Calculated properties

When monoclinic ScTa5 (space group C2/m, No. 12) is calculated with DFT (r2SCAN), the unit cell volume (Z = 2) is 226.2 Å³.
We ran rMS-RPBEl on C11b Ti2Pd and found that its unit cell volume is 96.38 Å³ and its number of atoms in the cell is 6.
When Mn2TaSe6 (space group C2/m) is calculated with r2SCAN+rVV10, the volume of the conventional unit cell (Z = 2) is 395.8 Å³.
When cubic Dy3Cu3Sb4 (space group I-43d, No. 220) is calculated with DFT (PBE), the unit cell volume is 881.2 Å³, the number of formula units Z is 4 and the volume per atom is 22.03 Å³.
We ran r2SCAN+rVV10 on ullmannite-type IrSbSe and found that its volume of the unit cell (Z = 4) is 239.2 Å³.
When rhombohedral Ag2Se3 (space group R-3m, No. 166) is calculated with r2SCAN+D3(BJ)-ATM+SOC, the cell volume V (hexagonal axes, Z = 3) is 307.2 Å³ and the volume per atom is 20.48 Å³.
When hexagonal Nd6OsTe2 (space group P-62m, No. 189) is calculated with r2SCAN+rVV10, the unit cell volume is 259.7 Å³ and the number of atoms in the cell is 9.
When orthorhombic InGaPAs (space group Pmc2_1, No. 26) is calculated with DFT (r2SCAN), the unit cell volume is 193.2 Å³ and the number of formula units Z is 2.
We ran DFT (r2SCAN) on tetragonal MnNiGe (space group P4/nmm, No. 129) and found that its unit cell volume (Z = 2) is 80.76 Å³.
We ran PBE+D3(BJ) on Hg2AsCl (space group R3m) and found that its unit cell volume (hexagonal axes, 12 atoms) is 364.6 Å³ and its volume per atom is 30.39 Å³.
When monoclinic SnSi3C2Ge2 (space group Pm, No. 6) is calculated with SevenNet-0 (machine-learned potential), the unit cell volume (8 atoms) is 132.6 Å³.
When Ag2InAsSe4 (space group I-4) is calculated with DFT (r2SCAN), the cell volume V (Z = 2) is 448.9 Å³.
We ran DFT (LDA) on NaAlSeS (space group C2) (remark: doubtful: it relaxed to a cell whose proportions differ from the given one's by over 8%) and found that its unit cell volume is 342.0 Å³, its number of atoms in the cell is 16 and its volume per atom is 21.37 Å³.
When trigonal In2AlP3 (space group P3m1, No. 156) is calculated with SevenNet-l3i5+D3(BJ) (machine-learned potential), the cell volume V is 141.7 Å³ and the number of atoms in the cell is 6.
When orthorhombic CoO2 (space group Pnnm, No. 58) is calculated with r2SCAN+rVV10, the volume of the conventional unit cell (Z = 2) is 50.16 Å³.
When cubic HoPt3 (space group Pm-3m, No. 221) is calculated with r2SCAN+rVV10, the volume of the conventional unit cell (Z = 1) is 66.80 Å³.